First-principles data

With rMS-RPBEl, we obtain for TiNb2B4 (Immm) a volume of the conventional unit cell (14 atoms) of 143.2 Å³.

With DFT-LDA, we obtain for Bi2WO6 (Pca21) a unit cell volume of 469.4 Å³ and a number of atoms in the cell of 36.

With r2SCAN+D4, we obtain for rock-salt SnTe (Fm-3m) a cell volume of 254.8 Å³ and a number of formula units Z of 4.

With MACE-MPA-0 (machine-learned potential), we obtain for Cr2MoVN4 (P3m1) a volume of the unit cell (Z = 1) of 71.71 Å³.

Calculations on SrCaAl4O8 (Pm) with r2SCAN meta-GGA yield a unit cell volume (14 atoms) of 150.3 Å³.

Calculations on tetragonal CsPb2Br5 with HSE06+D3 yield a unit cell volume (32 atoms) of 1044 Å³.

With DFT (PBE), we obtain for Na2MnCl4 (Pbam) a conventional cell volume of 325.9 Å³ and a number of formula units Z of 2.

Calculations on SrGaGeH (P3m1) with DFT-LDA yield a unit cell volume of 72.18 Å³, a number of formula units Z of 1 and a volume per atom of 18.04 Å³.

Calculations on YRhO3 (R-3) with r2SCAN meta-GGA yield a volume of the unit cell (hexagonal axes, 30 atoms) of 374.4 Å³ and a volume per atom of 12.48 Å³.

With PET-OMAD-S (machine-learned potential), we obtain for Nb4CN (Cmmm) a volume of the conventional unit cell (12 atoms) of 164.3 Å³ and a volume per atom of 13.70 Å³.

With r2SCAN meta-GGA, we obtain for Ni3Zn2Al2 (R-3m) a volume of the conventional unit cell (hexagonal axes) of 268.0 Å³ and a number of atoms in the cell of 21.

Calculations on fluorite-type PtSn2 with DFT (PBEsol) yield a volume of the unit cell of 268.4 Å³ and a number of formula units Z of 4.

With DFT (PBEsol), we obtain for YTiPdCu (F-43m) a unit cell volume (16 atoms) of 282.2 Å³.

Calculations on Ir2AlSi (Fm-3m) with DFT (PBEsol) yield a unit cell volume of 212.4 Å³ and a number of atoms in the cell of 16.

Calculations on Ca2Nb2O7 (C2/m) with r2SCAN meta-GGA yield a volume of the conventional unit cell of 351.7 Å³ and a number of atoms in the cell of 22.

Calculations on Rb2SrMgSb2 (P-4m2) with PET-OMAD-S (machine-learned potential) yield a conventional cell volume of 230.1 Å³ and a number of formula units Z of 1.